r2SCAN run on rhombohedral K1 Lu1 S2 (space group R-3m) finished: distance to the convex hull = 0.0 meV atom⁻¹, cohesive energy Ec = 4.91 eV atom⁻¹, density = 4.68 g/cc
r2SCAN run on Nd2MoN4 (space group Fddd) (remark: 4f levels left out) finished: distance to the convex hull = 0.0 meV atom⁻¹, density = 6.43 g/cc
r2SCAN run on trigonal O6 Rh1 Te1 Y1 (space group P-31c) finished: distance to the convex hull = 0.0 meV atom⁻¹, cohesive energy Ec = 5.13 eV atom⁻¹, density = 6.11 g/cc, formation energy E_f calculated with spin–orbit coupling (SOC) = -1.912 eV atom⁻¹
r²SCAN+rVV10 run on BaIn2Se4 (space group Fddd) finished: distance to the convex hull = 0.0 meV atom⁻¹, cohesive energy Ec = 3.87 eV atom⁻¹, density = 5.19 g/cc